La10Ge3P3 in P-62m, #189 by DFT-r2SCAN → interstitial electron count per f.u. 0.50